Computed values

| Crystal | Symmetry | System | Functional | Result |
|---|---|---|---|---|
| InCo4Zr | F-43m, cubic | double counting: fixed, bands: pbesol, kelvin: 600 | PBEsol+DMFT at 600 K with a fixed double counting | spectral weight on magnetic ions normalised to the total at the poorer edge of the DMFT energy gap, assigned 0 if there is no gap or a broad band sets it 0.00 % |
| MgV2B2O6 | Pnnm, orthorhombic | double counting: following, bands: r2scan, kelvin: 600 | r2SCAN+DMFT at 600 K | spectral weight on magnetic ions normalised to the total at the poorer edge of the DMFT energy gap, assigned 0 if there is no gap or a broad band sets it 49 % |
| VHfO4 | P2/c, monoclinic | double counting: following, bands: r2scan, kelvin: 600 | r2SCAN+DMFT at 600 K | spectral weight on magnetic ions normalised to the total at the poorer edge of the DMFT energy gap, assigned 0 if there is no gap or a broad band sets it 82 % |
| Al3Ni2Cu6GeS12 | I-4, tetragonal | double counting: fixed, bands: pbesol, kelvin: 600 | PBEsol+DMFT at 600 K with a fixed double counting | spectral weight on magnetic ions normalised to the total at the poorer edge of the DMFT energy gap, assigned 0 if there is no gap or a broad band sets it 0.00 % |
| Fe6CuAlC | F-43m | double counting: fixed, kelvin: 600 | r2SCAN+DMFT at 600 K with a fixed double counting | spectral weight on magnetic ions normalised to the total at the poorer edge of the DMFT energy gap, assigned 0 if there is no gap or a broad band sets it 0.00 % |
| Au2Mn3Th | P6/mmm, hexagonal | double counting: fixed, kelvin: 600 | r2SCAN+DMFT at 600 K with a fixed double counting | spectral weight on magnetic ions normalised to the total at the poorer edge of the DMFT energy gap, assigned 0 if there is no gap or a broad band sets it 0.00 % |
| MnMo | Cmme, orthorhombic | double counting: fixed, bands: r2scan, kelvin: 600 | r2SCAN+DMFT at 600 K with a fixed double counting | spectral weight on magnetic ions normalised to the total at the poorer edge of the DMFT energy gap, assigned 0 if there is no gap or a broad band sets it 0.00 % |
| AlMn2Ti4 | R-3m, rhombohedral | double counting: fixed, bands: r2scan, kelvin: 600 | r2SCAN+DMFT at 600 K with a fixed double counting | spectral weight on magnetic ions normalised to the total at the poorer edge of the DMFT energy gap, assigned 0 if there is no gap or a broad band sets it 0.00 % |
| infinite-layer CuCaO2 | - | u: 14.0, double counting: following, bands: pbesol, kelvin: 600 | PBEsol+DMFT at 600 K with U = 14 eV | spectral weight on magnetic ions normalised to the total at the poorer edge of the DMFT energy gap, assigned 0 if there is no gap or a broad band sets it 0.00 % |
| Gd2CoSn4 | Amm2 | - | PBEsol+DMFT at 600 K with a fixed double counting | spectral weight on magnetic ions normalised to the total at the poorer edge of the DMFT energy gap, assigned 0 if there is no gap or a broad band sets it 0.00 % |
| VBaO3 | R-3m, rhombohedral | double counting: fixed, bands: r2scan, kelvin: 600 | r2SCAN+DMFT at 600 K with a fixed double counting | spectral weight on magnetic ions normalised to the total at the poorer edge of the DMFT energy gap, assigned 0 if there is no gap or a broad band sets it 0.00 % |
| Cu2Pd3Ni | Cmmm, orthorhombic | double counting: fixed, bands: r2scan, kelvin: 600 | r2SCAN+DMFT at 600 K with a fixed double counting | spectral weight on magnetic ions normalised to the total at the poorer edge of the DMFT energy gap, assigned 0 if there is no gap or a broad band sets it 0.00 % |
| Co5Fe11 | Pm-3m, cubic | double counting: fixed, bands: r2scan, kelvin: 600 | r2SCAN+DMFT at 600 K with a fixed double counting | spectral weight on magnetic ions normalised to the total at the poorer edge of the DMFT energy gap, assigned 0 if there is no gap or a broad band sets it 0.00 %; average long-lived magnetic moment of the Fe atoms from DMFT 2.00 μ_B |
| Ta4TiSe2S6 | P6_3/mmc, hexagonal | double counting: fixed, bands: pbesol, kelvin: 300 | PBEsol+DMFT at 300 K with a fixed double counting | spectral weight on magnetic ions normalised to the total at the poorer edge of the DMFT energy gap, assigned 0 if there is no gap or a broad band sets it 0.00 % |
| MoBaO3 | P6_3/mmc, hexagonal | double counting: fixed, bands: r2scan, kelvin: 600 | r2SCAN+DMFT at 600 K with a fixed double counting | spectral weight on magnetic ions normalised to the total at the poorer edge of the DMFT energy gap, assigned 0 if there is no gap or a broad band sets it 0.00 % |
| Ba3Fe4Pd2As6 | I4/mmm | double counting: fixed, bands: r2scan, kelvin: 600 | r2SCAN+DMFT at 600 K with a fixed double counting | spectral weight on magnetic ions normalised to the total at the poorer edge of the DMFT energy gap, assigned 0 if there is no gap or a broad band sets it 0.00 % |
| Li2AcV2O6 | I4/mmm | - | PBEsol+DMFT at 600 K | spectral weight on magnetic ions normalised to the total at the poorer edge of the DMFT energy gap, assigned 0 if there is no gap or a broad band sets it 0.00 % |
| V2TiC3 | C2/m, monoclinic | - | r2SCAN+DMFT at 600 K with a fixed double counting | spectral weight on magnetic ions normalised to the total at the poorer edge of the DMFT energy gap, assigned 0 if there is no gap or a broad band sets it 0.00 % |
| VNb2Se9 | P2_1/m, monoclinic | double counting: fixed, bands: pbesol, kelvin: 600 | PBEsol+DMFT at 600 K with a fixed double counting | spectral weight on magnetic ions normalised to the total at the poorer edge of the DMFT energy gap, assigned 0 if there is no gap or a broad band sets it 0.00 % |
| Ti2Mn3Al | P63/mmc | double counting: fixed, bands: pbesol, kelvin: 600 | PBEsol+DMFT at 600 K with a fixed double counting | spectral weight on magnetic ions normalised to the total at the poorer edge of the DMFT energy gap, assigned 0 if there is no gap or a broad band sets it 0.00 % |
| Fe4NaN4 | R-3m, rhombohedral | - | r2SCAN+DMFT at 600 K with a fixed double counting | spectral weight on magnetic ions normalised to the total at the poorer edge of the DMFT energy gap, assigned 0 if there is no gap or a broad band sets it 0.00 % |
| Al3Mn4Si5 | C2, monoclinic | double counting: fixed, bands: r2scan, kelvin: 600 | r2SCAN+DMFT at 600 K with a fixed double counting | spectral weight on magnetic ions normalised to the total at the poorer edge of the DMFT energy gap, assigned 0 if there is no gap or a broad band sets it 0.00 % |
| Pd6B | C2/c, monoclinic | - | PBEsol+DMFT at 600 K with a fixed double counting | spectral weight on magnetic ions normalised to the total at the poorer edge of the DMFT energy gap, assigned 0 if there is no gap or a broad band sets it 0.00 % |
| MgTi4N5 | Immm | - | PBEsol+DMFT at 600 K | spectral weight on magnetic ions normalised to the total at the poorer edge of the DMFT energy gap, assigned 0 if there is no gap or a broad band sets it 0.00 % |
| Mo2SrBaO6 | Fm-3m, cubic | u: 4.1, j: 0.1, double counting: following, bands: pbesol, kelvin: 600 | PBEsol+DMFT at 600 K with U = 4.1 eV and J = 0.1 eV | spectral weight on magnetic ions normalised to the total at the poorer edge of the DMFT energy gap, assigned 0 if there is no gap or a broad band sets it 0.00 % |
| AlMn4Ti4 | R-3, rhombohedral | double counting: fixed, bands: r2scan, kelvin: 600 | r2SCAN+DMFT at 600 K with a fixed double counting | spectral weight on magnetic ions normalised to the total at the poorer edge of the DMFT energy gap, assigned 0 if there is no gap or a broad band sets it 0.00 % |
| Y4CoTe | R3m | double counting: fixed, bands: r2scan, kelvin: 600 | r2SCAN+DMFT at 600 K with a fixed double counting | spectral weight on magnetic ions normalised to the total at the poorer edge of the DMFT energy gap, assigned 0 if there is no gap or a broad band sets it 0.00 % |
| NiCo2 | Cmcm, orthorhombic | - | PBEsol+DMFT at 600 K with a fixed double counting | spectral weight on magnetic ions normalised to the total at the poorer edge of the DMFT energy gap, assigned 0 if there is no gap or a broad band sets it 0.00 % |